Computed values

Calculations on As4CdIn2Sn (I-42m) with HSE yield a theoretical Eg of 0.34 eV. With r²SCAN, we obtain for CoIrRh6 (P4/mmm) (remark: metallic, and in good metals electrons carry most of the heat) a ratio of bulk modulus to shear modulus of 1.74, a longitudinal speed of sound of 6.04 km s⁻¹, a S-wave velocity VS of 3.45 km s⁻¹, an average sound speed v_avg of 3.83 km s⁻¹, a Debye temperature of 479 K and a κ_min of 1.3 W m⁻¹ K⁻¹. Calculations on F on O's site in Cd5OS4 (I-4m2) with r2SCAN with HSE06 band edges (remark: further charges may be stable) yield an ε(+1/0) − Ev of 1.72 eV and an Ec − ε(+1/0) of 0.02 eV. With HSE, we obtain for a substitutional chlorine impurity at the oxygen site (Cl_O) in ilmenite-type O3SnZn an ε(+1/0) − Ev of 3.34 eV and an Ec − ε(+1/0) of 0.02 eV. Calculations on LaRu2SiAs (I4mm) (-1% biaxial strain in the (001) plane) with r²SCAN yield an average volume per atom of 18.0 Å3/atom. Calculations on AgO4Ru (I41/a) with r²SCAN yield a slope of ln(magnetic moment) vs. ln(volume) of 2.19 and an incompressibility K of 55.2 GPa. With MACE-MPA-0 (machine-learned potential), we obtain for Ba2NbO4 (I4/mmm) (remark: without LO-TO splitting) a highest Γ-point phonon frequency of 472 cm^-1. With r2SCAN+rVV10, we obtain for monoclinic InSe (C2/m) an in-plane electron effective mass of 0.21 m_e, an electron DOS effective mass of 0.52 m_e, a Nc at 300 K of 9.5e+18 per cm³, an energy separation between the two lowest conduction bands of 1.17 eV, a hole effective mass of 0.34 m_e and an in-plane hole mass of 0.33 m_e. Experiment gives InSe (γ, R3m) a hole mass of 0.73 m_e (in the basal plane, photoluminescence). Calculations on LaAgZn11 (C2/m) with r²SCAN yield a colour parameter L* of 88, a colour parameter a* of -2, a CIELAB b* (+ yellow, − blue) of 0.00 and a colour coordinate C* (CIELAB) of 2. Calculations on BaBr4CsNa (P21/m) with r2SCAN+rVV10 yield a magnitude of the Na quadrupole coupling constant of 1.71 MHz, a frequency of the uppermost Na NQR line of 0.881 MHz, a Ba-site Vzz of 6.81 ×10²¹ V/m², a ηQ(Ba) of 0.78, a magnitude of the Ba quadrupole coupling constant of 38.8 MHz and a frequency of the uppermost Ba NQR line of 21.3 MHz. With GGA-PBEsol, we obtain for Zr5TiSi4 (P4/m) an E_f of -0.94 eV/atom. With r²SCAN, we obtain for a neutral S vacancy in La3NiAlS7 (P63) (site 6c at 0.09 0.22 0.56, S-rich) an unrelaxed formation energy E_f of 3.23 eV and a ΔM_net of 0.0 μB. Calculations on Cl4CuGa (Pna21) with r²SCAN yield an electron DOS effective mass of 0.53 m_e, a Nc at 300 K of 9.7e+18 per cm³, an energy separation between the two lowest conduction bands of 0.46 eV, a hole effective mass of 30 m_e, a hole density-of-states effective mass of 20 m_e and a VB effective density of states at 300 K of 2.2e+21 per cm³. Calculations on MgO2Sr (Pnma) with r²SCAN yield a Froehlich coupling parameter of the electron polaron of 2.05, a conduction-band polaron binding energy of 126 meV, a conduction-band polaron mass of 0.57 m_e, an αh of 6.45 and a ⟨ħω_LO⟩ of 60 meV. Calculations on Sc2Zn2Zr (I4/mmm) with AM05 yield an average volume per atom of 19.2 Å3/atom. With r²SCAN, we obtain for Ga3Mg2Zn (Cm) a Zn-site Vzz of -2.22 ×10²¹ V/m², a ηQ(Zn) of 0.31, a magnitude of the Zn quadrupole coupling constant of 6.55 MHz and a frequency of the uppermost Zn NQR line of 1.93 MHz. Calculations on Bi5RbTi3 (P6/mmm) with r2SCAN+rVV10 yield a ρ of 7.96 g/cm3, an energy above the convex hull of competing phases of -60 meV atom⁻¹, an atomisation energy per atom of 3.51 eV/atom and a total DOS at the Fermi energy of 0.50 per eV per atom. Calculations on AgB2C8CuN8 (F-43m) with HSE (remark: doubtful: the cell and its end members may not have kept one structure) yield a ΔE_mix vs. P-43m CuBC4N4 and P-43m AgBC4N4 of 19.93 meV atom⁻¹. With r2SCAN + SOC, we obtain for holes in CsCl-type BrCs an absolute Seebeck coefficient S(T = 900 K) at doping level N = 1e+18 cm⁻³ of 850 μV/K, an absolute Seebeck coefficient S(T = 900 K) at doping level N = 1e+19 cm⁻³ of 652 μV/K, an absolute Seebeck coefficient S(T = 900 K) at doping level N = 1e+20 cm⁻³ of 454 μV/K and an absolute Seebeck coefficient S(T = 900 K) at doping level N = 1e+21 cm⁻³ of 264 μV/K. Calculations on Cr5Rh (Cmmm) with r²SCAN yield an average atomic basin volume of chromium from Bader analysis of 12.4 Å^3 and an average atomic basin volume of rhodium from Bader analysis of 18.3 Å^3. With r²SCAN, we obtain for Sc2PtAl (Pmm2) a reflectance at a wavelength of 450 nm of 45 %, a reflectance at a wavelength of 550 nm of 49 %, a reflectance at a wavelength of 633 nm of 49 % and a reflectance at a wavelength of 650 nm of 50 %. With r²SCAN, we obtain for NiPZr (P63/mmc) (remark: metallic, and in good metals electrons carry most of the heat) an electronic thermal conductivity LσT at 300 K (Wiedemann–Franz) of 23 W m⁻¹ K⁻¹, a ratio of bulk modulus to shear modulus of 1.79, a longitudinal speed of sound of 6.90 km s⁻¹, a S-wave velocity VS of 3.90 km s⁻¹, an average sound speed v_avg of 4.34 km s⁻¹, a Debye temperature of 527 K and a κ_min of 1.4 W m⁻¹ K⁻¹. Calculations on KN3O6Zn (R3) with HSE06+BSE yield an electron–hole binding energy of the lowest direct excitonic state of 2.706 eV and a lowest bright exciton energy of 3.006 eV. Calculations on AlFeSb (P3m1) with r2SCAN+rVV10 (remark: the magnetic order is undecided) yield a total magnetic moment per atom of 0.83 μ_B/atom. Calculations on Ba6Cu11F34 (P-1) with r²SCAN yield a total magnetic moment per atom of 0.00 μ_B/atom. Calculations on the InLaSr (11-23) surface (P63/mmc) with r²SCAN yield an electron work function of 2.75 eV. Calculations on a substitutional selenium impurity at the phosphorus site (Se_P) in Cu4P10Sn (R3m) (9b site (0.16, 0.84, 0.83), under growth conditions most favorable to the defect) with r2SCAN with HSE06 band edges yield a formation energy at the VBM for charge state +1 of 0.24 eV and a formation energy at the VBM for charge state 0 of 1.27 eV. With r²SCAN, we obtain for K4Pr2S4Se2Te (P2) (gap: HSE06, wavelength: 589, thickness: 500) (remark: 4f levels left out) a theoretical Kane energy at the minimum direct band gap of 0.00 eV. Calculations on Li2Se3Si (Cmc21) with r²SCAN yield a theoretical Eg of 2.73 eV. With r²SCAN, we obtain for Ag6Ba5 (Cmmm) an elastic constant C11 of 43.1 GPa, an elastic constant C12 of 19.0 GPa, an elastic constant C13 of 19.3 GPa, an elastic constant C22 of 30.7 GPa, an elastic constant C23 of 16.4 GPa and an elastic constant C33 of 37.6 GPa. With r2SCAN+rVV10, we obtain for matlockite-type BaFI (P4/nmm) (temp. 600 K) a κL along a in a single 100 nm grain of 1.1 W m⁻¹ K⁻¹, a single-grain lattice thermal conductivity κl (b axis, 100 nm grain) of 1.1 W m⁻¹ K⁻¹ and a c-axis lattice thermal conductivity of a single 100 nm grain of 0.64 W m⁻¹ K⁻¹. With r2SCAN+rVV10, we obtain for Ba2Se3 (Cmc21) (at 300 K) a median mean free path of heat carriers of 4.5 nm, a median group speed of heat-conducting phonon modes of 1.5 km s⁻¹ and a τ_median of heat-conducting phonons of 2.8 ps.